Within r2SCAN+D3(BJ), B6N5Sb in Amm2 is found to have a unit-cell volume (24 atoms) of 254.4 Å³.
Ag3Sn2Ge3P6 in I-43m was studied in r²SCAN, where its unit-cell volume (Z = 4) equals 1172 Å³.
Within r2SCAN+U, MnV(BO3)2 in R-3 is found to have a unit-cell volume (hexagonal axes, Z = 3) of 280.5 Å³.
PtRhNiCr in Pmmm was studied in r²SCAN, where its unit-cell volume equals 53.04 Å³ and its number of formula units Z equals 1.
GaCu2Sr in C2/m was studied in r2SCAN+SOC, where its unit-cell volume equals 165.6 Å³ and its number of atoms in the cell equals 8.
Within GGA-PBEsol, Al3RhCo2 in P4/mmm is found to have a unit-cell volume of 71.45 Å³ and a number of formula units Z of 1.
Hg2P2O7·2H2O in P-1 was studied in r²SCAN, where its unit-cell volume (Z = 2) equals 380.1 Å³.
BiSr2BaNa3Sb2 in Amm2 was studied in r2SCAN+rVV10, where its unit-cell volume (Z = 2) equals 594.5 Å³ and its volume per atom equals 33.03 Å³.
fluorite-type platinum dialuminide was studied in WC, where its unit-cell volume (Z = 4) equals 208.3 Å³.
In2Pt2Te5 in C2/m was studied in r2SCAN+rVV10, where its unit-cell volume equals 2056 Å³ and its number of formula units Z equals 8.
Within r²SCAN, Al2V5B4 in Immm is found to have a unit-cell volume (Z = 2) of 232.8 Å³.
Within B3LYP+SOC, In2LaO4I in P4/mmm is found to have a unit-cell volume (8 atoms) of 154.6 Å³.